hexagonal gallium phosphide by GGA-PBEsol => volume of the unit cell 80.34 Å³, number of atoms in the cell 4, volume per atom 20.08 Å³
BaAgP [#194] by GGA-PBE => volume of the unit cell (6 atoms) 158.8 Å³, volume per atom 26.46 Å³
CaLaFeH5 [#44] by r2SCAN meta-GGA => volume of the unit cell 183.5 Å³, number of formula units Z 2
Tm2CoIn8 [#123] by GGA-PBE => volume of the unit cell 255.1 Å³, number of formula units Z 1
Ca2La4Pb2ON [#139] by r2SCAN meta-GGA => volume of the unit cell 512.8 Å³, number of atoms in the cell 20
magnesium arsenide (Mg3As2) [#194] by r2SCAN+rVV10 => volume of the unit cell (Z = 2) 237.6 Å³, volume per atom 23.76 Å³
Ti2NbCoIr2Al6 [Amm2] by SevenNet-l3i5 (machine-learned potential) (remark: doubtful: it relaxed to a cell whose proportions differ from the given one's by over 8%) => volume of the unit cell (Z = 2) 355.7 Å³
RbSb2 [C2/m] by r2SCAN+rVV10 => volume of the unit cell (Z = 4) 480.4 Å³
Ga3Al2PAs4 [Cm] by PET-MAD-S 1.6 (machine-learned potential) => volume of the unit cell 446.6 Å³, number of formula units Z 2
GaAl2BN4 [I-4] by SOGGA => volume of the unit cell (Z = 2) 149.3 Å³
Mo2Si [#189] by OFR2 => volume of the unit cell 129.7 Å³, number of atoms in the cell 9
KLaTi2O6 [#25] by optB88-vdW => volume of the unit cell 121.0 Å³, number of atoms in the cell 10, volume per atom 12.10 Å³